DFT results

crystal; space group; functional; result
Mg4CdZnS6; P2/m; DFT-HSE06; "unit cell volume 214.0 Å³; number of formula units Z 1"
LiRaF3; P4/nmm, no. 129; DFT-HSE06; "cell volume V 151.3 Å³; number of formula units Z 2"
Ti4BN3; Pm-3m, no. 221; LAK; unit cell volume (Z = 1) 81.15 Å³
RbMg2BiTe; Pnma; r2SCAN+rVV10; unit cell volume (20 atoms) 695.0 Å³